ZrS$_{3}$/GeI$_{2}$ bilayer by HSE06 with r2SCAN's spin-orbit shift => theoretical lower sheet's gap 2.665 eV, theoretical upper sheet's gap 2.013 eV
phosphorene/BiI$_{3}$ bilayer by HSE06 with r2SCAN's spin-orbit shift => theoretical lower sheet's gap 2.164 eV, theoretical upper sheet's gap 1.554 eV
LaOI/SnS bilayer by HSE06 with r2SCAN's spin-orbit shift => theoretical lower sheet's gap 2.13 eV, theoretical upper sheet's gap 4.50 eV
BN on MgAl2S4 by HSE06 with r2SCAN's spin-orbit shift => theoretical lower sheet's gap 3.02 eV, theoretical upper sheet's gap 5.65 eV